Calculated properties

At the r2SCAN+rVV10 level, C16H14N2O2S [No. 2] shows an energy above hull of 210 meV/atom, a cohesive energy of 5.09 eV/atom and a density of 1.47 g/cm³.
At the r2SCAN+U level, Co1 O14 S2 Te2 Y2 [No. 2] shows an energy above hull of 0.0 meV/atom, a density of 4.52 g/cm³ and a formation energy with spin-orbit coupling of -2.136 eV/atom.
At the r2SCAN+U level, Bi7 Fe3 O21 Ti3 [No. 8] shows an energy above hull of 30 meV/atom, a density of 7.84 g/cm³ and a formation energy with spin-orbit coupling of -1.854 eV/atom.
According to r2SCAN+U, Ag1 Cu2 F8 Na1 [No. 82] has an energy above hull of 127 meV/atom and a density of 4.61 g/cm³.
At the r2SCAN+rVV10 level, Cu2 Si1 Te3 [No. 43] shows an energy above hull of 24 meV/atom, a cohesive energy of 3.52 eV/atom, a density of 5.82 g/cm³ and a formation energy with spin-orbit coupling of -0.079 eV/atom. Experimentally, Cu2 Si1 Te3 (phase not stated) has a density of 5.47 g/cm³.
According to r2SCAN+U+rVV10, LiV2F10·2H2O [No. 1] has an energy above hull of 33 meV/atom and a density of 2.83 g/cm³.
According to r2SCAN, Ba3 Ir1 O6 Zn1 [No. 15] has an energy above hull of 0.0 meV/atom, a cohesive energy of 5.07 eV/atom, a density of 7.44 g/cm³ and a formation energy with spin-orbit coupling of -2.197 eV/atom.
According to r2SCAN, Be1 Cd1 P4 Sn2 [No. 82] has an energy above hull of 28 meV/atom, a cohesive energy of 3.33 eV/atom, a density of 4.44 g/cm³ and a formation energy with spin-orbit coupling of -0.210 eV/atom.
According to r2SCAN+rVV10, Cs2 Li1 Na1 Se2 [No. 72] has an energy above hull of 9 meV/atom, a cohesive energy of 2.98 eV/atom and a density of 4.11 g/cm³.
According to r2SCAN+U, Li1 Mo1 O6 Y2 [No. 14] has an energy above hull of 35 meV/atom and a density of 5.42 g/cm³.
At the r2SCAN+rVV10 level, Lu1 Rb1 Se3 Zn1 [No. 63] shows an energy above hull of 0.0 meV/atom, a cohesive energy of 4.13 eV/atom and a density of 5.74 g/cm³.
At the r2SCAN level, Be2 F6 Mg1 [No. 15] shows an energy above hull of 12 meV/atom, a cohesive energy of 5.22 eV/atom and a density of 2.65 g/cm³.